Calculated properties

With DFT (r2SCAN), we obtain for a neutral O vacancy in Sn3(PO4)F3 in R3 (site 9b at 0.09 0.94 0.94, O-rich) a formation energy without structural relaxation of 4.97 eV and a net moment change of 0.0 μ_B.
With DFT (r2SCAN), we obtain for a neutral vacant Sr site (Va_Sr) in SrMg2Ag in Cmcm (Sr-rich) a formation energy without structural relaxation of 2.21 eV and a net moment change of 0.0 μ_B.
Calculations on a neutral vacant vanadium site (Va_V) in V2WO8 in Cm (2a site (0.38, 0, 0.21), V-rich conditions) with DFT (r2SCAN) yield a formation energy without structural relaxation of 16.75 eV and a net moment change of 1 μ_B.
With DFT (r2SCAN), we obtain for a neutral vacant Se site (Va_Se) in La2SiO4Se in Pbcm (Se-rich) a formation energy without structural relaxation of 4.68 eV and a net moment change of 0.0 μ_B.
Calculations on a neutral vacant Ge site (Va_Ge) in Y2AlGe3 in Pnma (4c site (0.03, 0.25, 0.68), under Ge-rich conditions) with DFT (r2SCAN) yield a formation energy without structural relaxation of 0.93 eV.
Calculations on a neutral O vacancy in Gd3NbO7 in C2221 (site 8c at 0.2 0.38 0.48, O-rich) with DFT (r2SCAN) yield a formation energy without structural relaxation of 6.69 eV and a net moment change of 0.0 μ_B.
Calculations on a neutral Y vacancy in YCu2O4 in C2/c (Y-rich) with DFT (r2SCAN) yield a formation energy without structural relaxation of 13.42 eV and a net moment change of 1 μ_B.
Calculations on a neutral vacant Al site (Va_Al) in Ta2AlC MAX phase (Al-rich) with DFT (r2SCAN) yield a formation energy without structural relaxation of 3.09 eV and a net moment change of 0.0 μ_B.